Computed values

Formula & Symmetry & Theory & Remark & Result \\
\hline
Zr₄Co₄Bi₃Sb & No. 215 & PBE & - & unit cell volume 237.3 Å³; number of formula units Z 1; volume per atom 19.78 Å³ \\
bismuth dioxide (BiO₂) & No. 33 & r²SCAN & - & unit cell volume 355.4 Å³; number of atoms in the cell 24 \\
Ti2CGe MAX phase & P63/mmc & PBEsol & - & unit cell volume (Z = 2) 104.2 Å³ \\
Na5HClF3 & Cm & r²SCAN & - & unit cell volume (Z = 2) 289.8 Å³ \\
FeIrPdGa & No. 216 & TM & - & unit cell volume 219.1 Å³; number of formula units Z 4 \\
Y₃ScS₆ & No. 206 & r²SCAN & - & unit cell volume (Z = 8) 1961 Å³ \\
FeNiB & No. 46 & PBEsol & - & unit cell volume 103.5 Å³; number of formula units Z 4; volume per atom 8.626 Å³ \\
HfZnP & No. 15 & r2SCAN+rVV10 & - & unit cell volume 2400 Å³; number of formula units Z 48; volume per atom 16.67 Å³ \\
germanium dioxide (GeO₂) & No. 205 & BEEF-vdW & - & unit cell volume 108.8 Å³; number of formula units Z 4 \\
PbMgSSe & No. 160 & PBEsol & - & unit cell volume (hexagonal axes, Z = 3) 350.6 Å³ \\
NbSiO4 & Cmmm & AM05 & - & unit cell volume 116.3 Å³; number of atoms in the cell 12; volume per atom 9.694 Å³ \\
spinel cobalt chromite & - & PBEsol & not the ground state & unit cell volume 569.2 Å³; number of atoms in the cell 56; volume per atom 10.16 Å³ \\
CoCuAl & No. 47 & EAM (force field) & - & unit cell volume 140.6 Å³; number of formula units Z 3 \\
SrCa₂O₃ & No. 164 & rigid-ion Morse (force field) & - & unit cell volume (6 atoms) 87.86 Å³; volume per atom 14.64 Å³ \\
magnesium cobaltite (MgCo₂O₄) & No. 227 & r2SCAN+U & - & unit cell volume (56 atoms) 529.2 Å³; volume per atom 9.450 Å³ \\
Gd₂Ni₂O₅ & No. 123 & r2SCAN+U & - & unit cell volume (Z = 1) 103.9 Å³ \\
Sn₅Ge₁₁ & No. 156 & PBEsol & - & unit cell volume (16 atoms) 422.5 Å³ \\
Ge2Bi2SeTe4 & Cm & PBEsol & - & unit cell volume (18 atoms) 549.7 Å³ \\
wurtzite SiGe & No. 186 & PBEsol & - & unit cell volume 84.84 Å³; number of formula units Z 2 \\
C15 ScAl₂ & No. 227 & PET-OMAD-S (machine-learned potential) & - & unit cell volume (24 atoms) 426.3 Å³ \\
ScIrRh6 & Fm-3m & PET-MAD-S 1.6 (machine-learned potential) & - & unit cell volume 452.9 Å³; number of atoms in the cell 32; volume per atom 14.15 Å³ \\
Sn₃PtS₆Se₂ & No. 12 & rev-vdW-DF2 & - & unit cell volume 540.2 Å³; number of formula units Z 2; volume per atom 22.51 Å³ \\
Ga4SnSb2Te & I-42m & r2SCAN+rVV10 & - & unit cell volume 463.0 Å³; number of formula units Z 2 \\
simple cubic phosphorus & - & LDA & - & unit cell volume 14.05 Å³; number of atoms in the cell 1 \\